compound  symmetry  theory  orbital magnetic moment of the most magnetic atom (r2SCAN) [μ_B]
orthorhombic Mn4Co2Bi  #63  r²SCAN with spin-orbit coupling in second variation  0.071